Computed values

Crystal & Space group & Method & Bulk modulus [GPa] \\
\hline
PdV2S5 & C2/m & r2SCAN & 55 \\